DFT results

HfW2VO8 [P2/m] by PBEsol => volume of the conventional unit cell (12 atoms) 135.9 Å³
Al2Ga2AsSb3 [Pmm2] by r2SCAN => volume of the conventional unit cell (8 atoms) 219.8 Å³, volume per atom 27.48 Å³
BaMg2Cu2 [I4/mmm] by PBEsol => cell volume 227.2 Å³, number of formula units Z 2
Sc2MoGa5 [I4mm] by r2SCAN => conventional cell volume (16 atoms) 265.7 Å³